DFT results

thorium osmium phosphide ThOsP (P4/nmm, no. 129) by r2SCAN → cell volume V 119.3 Å³, number of atoms in the cell 6
Au2Al2SeS3 (C2, no. 5) by HSE06 → unit-cell volume 347.2 Å³, number of formula units Z 2, volume per atom 21.70 Å³
B2 YIr by PBEsol → unit cell volume (Z = 1) 38.78 Å³
Ru-Cu-Al compound RuCu2Al4 (I4/mmm, no. 139) by LDA → unit cell volume (Z = 2) 197.0 Å³, volume per atom 14.07 Å³
LaNi2B2C (I4/mmm, no. 139) by PBEsol → volume of the unit cell 136.5 Å³, number of atoms in the cell 12
Sc4CP2 (I4/mmm, no. 139) by r2SCAN → volume of the unit cell 248.8 Å³, number of formula units Z 2
HfTi2C3 (P3m1) by MACE-MPA-0 (machine-learned potential) (remark: doubtful) → unit cell volume 156.5 Å³, number of formula units Z 2
Co-Sn-Al compound CoSnAl2 (Cmcm, no. 63) by HSE03 → volume of the unit cell (16 atoms) 252.6 Å³, volume per atom 15.79 Å³
CaSb2ZrO6 (R3, no. 146) by PBEsol → cell volume V (hexagonal axes) 476.5 Å³, number of atoms in the cell 30, volume per atom 15.88 Å³
Zr-Ni-Pd compound Zr2Ni2Pd (Immm, no. 71) by r2SCAN → cell volume V 160.9 Å³, number of atoms in the cell 10
lithium magnesium tantalum oxide Li3Mg4TaO8 (Cm, no. 8) by r2SCAN → conventional cell volume (Z = 2) 295.0 Å³
La-Ir-Ni compound La6IrNi (P-1, no. 2) by r2SCAN → unit-cell volume (8 atoms) 278.1 Å³